triclinic C₁₆H₁₄IN₃Te₂ (P1) | r²SCAN+rVV10 (remark: doubtful: the cell isn't fully relaxed) | formation energy 0.07 eV per atom
scheelite-type calcium molybdenum oxide, Cl_O, growth conditions most conducive to defect formation | r²SCAN with HSE06 band edges (remark: further charges may be stable) | formation energy with Fermi level at valence band top (charge +1) -1.20 eV | formation energy with Fermi level at valence band top (charge 0) 2.03 eV
rhombohedral CeCrB₂O₆ (R-3), temp. 600 K | r²SCAN+U | cubic forces at classical thermal displacements percent of harmonic 19 | four phonon percent of heat carrying phonons scattering 13 | tunnelling percent of conductivity 14
TmAgSi (P-62m), (11-21) surface, ending in 2 Si over 2 Tm and, on the other side, ending in AgSi over Tm | r2SCAN meta-GGA | mean surface energy 1.35 J/m² | mean tensile surface stress averaged over directions 1.0 N/m
tetragonal Al₂Co₅SiB₂ (P4/mbm) | r2SCAN meta-GGA | magnetic moment 0.15 μB per atom
monoclinic Zn₇S₄Se₃ (Cm) | DD-r²SCANH | calculated widest gap near the Fermi level 3.079 eV | calculated gap between filled and empty levels 3.079 eV
tetragonal Rh₂SbO₆ (P4₂/mnm) | r2SCAN meta-GGA | mean Bader charge (Rh) 1.62 e | mean Bader charge (Sb) 3.05 e | mean Bader charge (O) -1.05 e
MgTi3Zn4 (Pmmm) | r2SCAN meta-GGA | volume 15.7 Å³ per atom
trigonal In₃Y₉O₂ (P-3m1), Cd_In (site 1 of 2), on 1 of 6 sublattice sites | MS1 | density of states within about 0.4 eV of the Fermi level 0.771 states/eV per atom
tetragonal BiY₂O₂ (I4/mmm) | r²SCAN+D4 | density 6.96 g/cm³ | energy above competing phases -65 meV/atom | states at Fermi level 0.12 per eV per atom
tetragonal AlIr₅Mg₂P₂ (P4/mbm) | r2SCAN meta-GGA | nearest neighbours (Ir–P) 2.32 Å | nearest neighbours (Mg–P) 2.60 Å | nearest neighbours (Ir–Al) 2.65 Å
monoclinic C₃H₉ClSn (P2₁/m) | PET-OMat-S+D3(BJ) (machine-learned potential) | volume 11.7 Å³ per atom
tetragonal GaMnRu₂ (P4/mmm) | r2SCAN meta-GGA | nearest neighbours (Ru–Mn) 2.58 Å | nearest neighbours (Ru–Ga) 2.60 Å
Ca2CdAs2 (Cmc21), at 600 K | r²SCAN+rVV10 | cubic forces at classical thermal displacements percent of harmonic 26 | four phonon percent of heat carrying phonons scattering 10 | tunnelling percent of conductivity 19
tetragonal disodium tetrasulfide (I-42d), Cl_S, 16e site at (0.03, 0.25, 0.3), most favorable growth conditions for the defect | r²SCAN with HSE06 band edges (remark: further charges may be stable) | formation energy with Fermi level at valence band top (charge 0) 0.66 eV | formation energy with Fermi level at valence band top (charge -1) 2.35 eV
trigonal Nb₂TiBaO₈ (P-3m1), uniaxially strained by -3% along [11-20] | r2SCAN meta-GGA | energy relative to the unstrained cell 4.210 meV/atom | uniaxial stress, positive in tension -2.605 GPa
C8H10FeN4O6S2 (P-1) | r²SCAN+rVV10 | energy above hull 129 meV/atom | cohesive energy 4.82 eV/atom | density 2.08 g/cm³
orthorhombic UPt₃Rb₂Se₆ (Fmmm) | r²SCAN+rVV10 | bulk over shear modulus 2.41 | longitudinal sound speed 2.42 km/s | transverse sound speed 1.25 km/s | mean sound speed 1.40 km/s | Debye temperature 139 K | minimum lattice thermal conductivity 0.30 W/(m K)
rhombohedral KVS₂O₈ (R-3), temp. 600 K | r²SCAN+U | frequency below which heat is carried in 100 nm grains (50%) 89 cm-1 | frequency below which heat is carried in 100 nm grains (90%) 450 cm-1
TaS₂ (0001)/rhombohedral InSe (0001) junction | r²SCAN+rVV10 | shortest distance across 3.37 Å | interface dipole 0.43 eV
CdZnS2 (Pmc21), N on S's site, site 2b at 0.5 0.35 0.85, in the growth that favours it most | r²SCAN with HSE06 band edges | formation energy with Fermi level in mid gap 2.46 eV
monoclinic C₆H₄CsNO₃ (P2₁/c), Cl_O, 4e site (0.14, 0.49, 0.16) | r²SCAN+rVV10 with HSE06 band edges (remark: further charges may be stable) | zero phonon line (electron capture at charge +1) 1.97 eV | relaxation energy (electron capture at charge +1) 0.60 eV | mean phonon energy (electron capture at charge +1) 152 meV | classical barrier to nonradiative capture (electron capture at charge +1) 0.78 eV | emission peak if radiative (electron capture at charge +1) 1.37 eV
tetragonal CoFe₂Mn (I4/mmm) | r2SCAN meta-GGA | absorption of a small sphere in water (400 to 700 nm) 9.0 μm²/μm³ | absorption of a small sphere in water (700 to 1350 nm) 3.6 μm²/μm³
monoclinic ordered SrIn₁.₅Ga₀.₅ (Cm) | r2SCAN meta-GGA | elastic constant (C44) 28.7 GPa | elastic constant (C55) 21.6 GPa | elastic constant (C66) 28.7 GPa | elastic constant (C15) 0.3 GPa | elastic constant (C25) 8.1 GPa | elastic constant (C35) -3.2 GPa
tetragonal ordered Ti₀.₈Zr₀.₂Fe (P4/mmm) | r2SCAN meta-GGA | density of states within about 0.2 eV of the Fermi level 0.299 states/eV per atom
monoclinic Zr₃₂C₁₆O₁₂Cl (P2/m), non-spin-polarized | r2SCAN meta-GGA | density 6.76 g/cm³ | cohesive energy 7.25 eV/atom | states at Fermi level 0.314 per eV per atom
hexagonal AlPtHf (P-62m) | r2SCAN meta-GGA | formation energy -1.11 eV per atom
hexagonal Bi₂AuAgSr₂ (P-6m2) | HSE06 hybrid DFT | calculated band gap 0.00 eV
tetragonal Ga₂LaCa (P4/mmm) | r2SCAN meta-GGA | interband ε2 (3 eV) 9.6 | interband ε2 (5 eV) 3.4
cubic InCu₄Gd (F-43m), (100) face, terminated by Gd over 2 Cu and, on the other side, terminated by 2 Cu over In | r2SCAN meta-GGA | mean surface energy 1.57 J/m² | mean tensile surface stress averaged over directions 2.5 N/m
CdGa4Sb4Se (Cm) | HSE06 hybrid DFT | formation energy -0.34 eV per atom
AgNiNpO6 (P-31c) | r²SCAN+U | formation energy -1.44 eV per atom